First-principles data

When ruthenium aluminide (110) deposited on Re-terminated rhenium diboride (0001) is calculated with r2SCAN+rVV10, the work of separation is 4.92 J/m², the work of adhesion (at most twice the metal's surface energy) is 4.92 J/m², the contact angle is 35 degrees and the spacing is 2.25 Å.

We ran r2SCAN+rVV10 on the rubidium bromide (100) [Fm$\bar{3}$m]/hafnium disulfide (0001) [P$\bar{3}$m1] interface and found that its work of separation is 0.210 J/m², its shortest distance across is 3.47 Å and its interface dipole is -0.199 eV.

When silver(001) deposited on TaN-terminated ditantalum nitride ($\bar{1}$2$\bar{1}$1) is calculated with r2SCAN+rVV10, the work of separation is 2.73 J/m², the work of adhesion (at most twice the metal's surface energy) is 2.59 J/m², the contact angle is 0 degrees and the spacing is 2.16 Å.

We ran r2SCAN+rVV10 on the PtSn$_2$(110) [Fm$\bar{3}$m]/Cu$_2$CdGeTe$_4$(001) [I$\bar{4}$2m] interface (remark: this method failed a lab check: work of separation) and found that its work of separation is 0.691 J/m².

We ran r2SCAN+rVV10 on platinum(111) deposited on iridium oxide (110) and found that its work of separation is 2.11 J/m², its work of adhesion (at most twice the metal's surface energy) is 2.11 J/m², its contact angle is 90 degrees and its spacing is 1.70 Å.

When the niobium gallium carbide (0001) [P6$_3$/mmc]/aluminum fluoride (0001) [R$\bar{3}$c] interface is calculated with r2SCAN+rVV10 (remark: this method failed a lab check: work of separation), the work of separation is 1.42 J/m².

When the AuSn(10$\bar{1}$1) [P6$_3$/mmc]/Sr$_2$Nb$_5$O$_9$(001) [P4/mmm] interface is calculated with r2SCAN+rVV10, the work of separation is 1.27 J/m² and the shortest distance across is 2.42 Å.

We ran r2SCAN+rVV10 on Bi2Te3 (0001) on Ag2BaSnSe4 (100) and found that its work of separation is 0.24 J/m² and its shortest distance across is 3.56 Å.

We ran r2SCAN+rVV10 on titanium nitride (001) deposited on Al-terminated Ta$_2$AlC(0001) and found that its work of separation is 1.80 J/m², its work of adhesion (at most twice the metal's surface energy) is 1.80 J/m², its contact angle is 89 degrees and its spacing is 2.20 Å.

We ran r2SCAN+rVV10 on the Co$_2$MnGa(100) [Fm$\bar{3}$m]/dicobalt boride (101) [I4/mcm] interface and found that its work of separation is 4.76 J/m², its shortest distance across is 1.98 Å and its contact potential is -0.14 eV.

When the tantalum carbide (100) [Fm$\bar{3}$m]/indium arsenide (100) [F$\bar{4}$3m] interface is calculated with r2SCAN+rVV10 (remark: this method failed a lab check: work of separation), the work of separation is 1.15 J/m².

When the bismuth oxyiodide (001) [P4/nmm]/lanthanum oxyfluoride (001) [P4/nmm] interface is calculated with r2SCAN+rVV10, the work of separation is 0.484 J/m², the shortest distance across is 3.33 Å and the interface dipole is -0.415 eV.

When the hafnium oxide (001) [P4$_2$/nmc]/BST50(110) [I4mm] [perovskite (100)] interface is calculated with r2SCAN+rVV10, the work of separation is 1.54 J/m², the shortest distance across is 1.93 Å and the interface dipole is 0.82 eV.

When Fm-3m CaTe(100) on Pm-3m SrTiO3(100) is calculated with r2SCAN+rVV10, the work of separation is 0.631 J/m², the shortest distance across is 2.47 Å and the interface dipole is 0.658 eV.

We ran r2SCAN+rVV10 on Cu$_3$Au(111) deposited on polar orthorhombic hafnia-structured hafnium oxide (210) (remark: this method failed a lab check: a work of adhesion's change between two substrates) and found that its work of separation is 1.11 J/m², its work of adhesion (at most twice the metal's surface energy) is 1.11 J/m² and its contact angle is 108 degrees.

We ran r2SCAN+rVV10 on Cr(110) on Hf-ended SrHfO3(101) (orthorhombic perovskite structure) (remark: this method failed a lab check: a work of adhesion's change between two substrates) and found that its work of separation is 2.03 J/m², its work of adhesion (at most twice the metal's surface energy) is 2.03 J/m² and its contact angle is 111 degrees.